First-principles data

1. RbCr4O8 [I4/m, no. 87]: r2SCAN+U shear modulus G 63 GPa
2. Sr2Ga7Si [P-4m2, no. 115]: DFT (r2SCAN) shear modulus G 29.8 GPa, Young's modulus E 76.5 GPa, Poisson ratio (ν) 0.29, ρ 5.51 g/cc, bulk modulus 59.4 GPa, elastic anisotropy index Aᵁ 1.5
3. Zn2Mn3O8 [P63mc]: r2SCAN+U shear modulus G 69 GPa, Young's modulus E 183 GPa
4. Ba8RhPd5 [I-4]: DFT (r2SCAN) shear modulus G 11.7 GPa, Young's modulus E 30.7 GPa, Poisson ratio (ν) 0.31, ρ 6.21 g/cc, bulk modulus 27.5 GPa, elastic anisotropy index Aᵁ 0.56
5. Mg2Zn2Te3Se [C2, no. 5]: r2SCAN+rVV10 shear modulus G 19 GPa, Young's modulus E 50 GPa
6. Y4RhAl3 [Pmm2, no. 25]: DFT (r2SCAN) shear modulus G 28.8 GPa, Young's modulus E 75.6 GPa, Poisson ratio (ν) 0.31, ρ 4.66 g/cc, bulk modulus 63.5 GPa, elastic anisotropy index Aᵁ 1.7
7. Rb2HgTeS [P21/m, no. 11]: r2SCAN+rVV10 shear modulus G 6.5 GPa, Young's modulus E 17.1 GPa, Poisson ratio (ν) 0.32, ρ 4.67 g/cc, bulk modulus 14.3 GPa, elastic anisotropy index Aᵁ 2.2
8. BaAg2F4 [I41/a, no. 88]: DFT (r2SCAN) shear modulus G 9.4 GPa, Young's modulus E 26.1 GPa, Poisson ratio (ν) 0.39, ρ 5.79 g/cc, bulk modulus 39.9 GPa, elastic anisotropy index Aᵁ 0.91
9. Er3B5O12 [Pmna, no. 53]: DFT (r2SCAN) shear modulus G 123 GPa, Young's modulus E 309 GPa
10. ZrMn6Al6 [Imm2, no. 44]: DFT (r2SCAN) shear modulus G 84.3 GPa, Young's modulus E 197 GPa, Poisson ratio (ν) 0.17, ρ 4.99 g/cc, bulk modulus 98.9 GPa, elastic anisotropy index Aᵁ 0.15
11. TaVTe3 [C2/m, no. 12]: r2SCAN+rVV10 shear modulus G 19.0 GPa, Young's modulus E 48.0 GPa, Poisson ratio (ν) 0.26, ρ 7.92 g/cc, bulk modulus 29.4 GPa, elastic anisotropy index Aᵁ 9.4
12. TaIr2Zn [I4/mmm, no. 139]: DFT (r2SCAN) shear modulus G 113 GPa, Young's modulus E 298 GPa, Poisson ratio (ν) 0.32, ρ 17.7 g/cc, bulk modulus 273 GPa, elastic anisotropy index Aᵁ 0.72
13. Li2SrThF8 [I-4, no. 82]: DFT (r2SCAN) shear modulus G 25.7 GPa, Young's modulus E 68.6 GPa, Poisson ratio (ν) 0.33, ρ 4.97 g/cc, bulk modulus 66.9 GPa, elastic anisotropy index Aᵁ 0.83
14. Ag2MnGeS4 [I-4]: DFT (r2SCAN) shear modulus G 15.7 GPa, Young's modulus E 43.3 GPa, Poisson ratio (ν) 0.38, ρ 4.43 g/cc, bulk modulus 61.4 GPa, elastic anisotropy index Aᵁ 0.74
15. ScCu4ZnAl2 [P4/mmm]: DFT (r2SCAN) shear modulus G 43.7 GPa, Young's modulus E 117 GPa, Poisson ratio (ν) 0.34, ρ 6.28 g/cc, bulk modulus 120 GPa, elastic anisotropy index Aᵁ 4.6
16. C6H20CoN2O12 [P-1, no. 2]: r2SCAN+U+rVV10 shear modulus G 8.0 GPa, Young's modulus E 21.9 GPa, Poisson ratio (ν) 0.36, ρ 1.87 g/cc, bulk modulus 22.7 GPa, elastic anisotropy index Aᵁ 5.2
17. YScMn2Ge2C [Cm, no. 8]: DFT (r2SCAN) shear modulus G 60.4 GPa, Young's modulus E 151 GPa, Poisson ratio (ν) 0.25, ρ 5.83 g/cc, bulk modulus 98.3 GPa, elastic anisotropy index Aᵁ 0.56
18. BaAl4Te7 [Pc, no. 7]: r2SCAN+rVV10 shear modulus G 12.9 GPa, Young's modulus E 33.6 GPa, Poisson ratio (ν) 0.30, ρ 4.69 g/cc, bulk modulus 27.3 GPa, elastic anisotropy index Aᵁ 0.71
19. Fe2VS3 [P21/m, no. 11]: r2SCAN+rVV10 shear modulus G 22.9 GPa, Young's modulus E 56.8 GPa, Poisson ratio (ν) 0.24, ρ 4.04 g/cc, bulk modulus 28.0 GPa, elastic anisotropy index Aᵁ 5.0
20. ordered ScSe0.8S0.2 [I4/m, no. 87]: DFT (r2SCAN) shear modulus G 48.4 GPa, Young's modulus E 122 GPa, Poisson ratio (ν) 0.26, ρ 4.78 g/cc, bulk modulus 86.1 GPa, elastic anisotropy index Aᵁ 0.76
21. Ti18S19 [Cm]: DFT (r2SCAN) shear modulus G 99 GPa, Young's modulus E 240 GPa
22. D03 Mn3Si: DFT (r2SCAN) shear modulus G 80.9 GPa, Young's modulus E 213 GPa, Poisson ratio (ν) 0.32, ρ 7.12 g/cc, bulk modulus 194 GPa, elastic anisotropy index Aᵁ 2.8; vs measured: density = 6.6 g/cm³ (cubic)
23. Rb3In2Bi3 [Cmcm, no. 63]: r2SCAN+rVV10 shear modulus G 11 GPa, Young's modulus E 27 GPa
24. Al2VO4 [R-3m, no. 166]: r2SCAN+U shear modulus G 54 GPa, Young's modulus E 133 GPa